{"compound": "Ta2Zr2In2AlGa", "space_group": "P4mm", "system": "3 + 3 superlattice", "method": "DFT-PBEsol", "enthalpy of formation [eV atom⁻¹]": -0.23}
{"compound": "TiRh₄ZnCdAl", "space_group": "No. 99", "system": "(2,2) superlattice", "method": "DFT-PBEsol", "enthalpy of formation [eV atom⁻¹]": -0.66}
{"compound": "AgSn₃Se₄", "space_group": "No. 139", "method": "r2SCAN+rVV10", "enthalpy of formation [eV atom⁻¹]": -0.38}
{"compound": "Mg2YNbO6", "space_group": "R3", "method": "r2SCAN+D3(BJ)", "remark": "doubtful: it includes the strain energy of another functional's geometry", "enthalpy of formation [eV atom⁻¹]": -3.23}
{"compound": "(O₂)Zn₂F₅", "space_group": "No. 65", "method": "DFT-r2SCAN", "enthalpy of formation [eV atom⁻¹]": -1.71}
{"compound": "ZnHg₂SSe₂", "space_group": "No. 36", "method": "DFT-PBEsol", "enthalpy of formation [eV atom⁻¹]": -0.36}
{"compound": "Chevrel-phase KMo₆S₈", "method": "DFT-r2SCAN", "enthalpy of formation [eV atom⁻¹]": -0.90}
{"compound": "Cu₂HgGeSe₃Te", "space_group": "No. 39", "method": "DFT-PBEsol", "enthalpy of formation [eV atom⁻¹]": -0.18}